formula; symmetry; functional; volume [Å³/atom]
BaSbO2(OH)3; P1; r2SCAN+rVV10; 11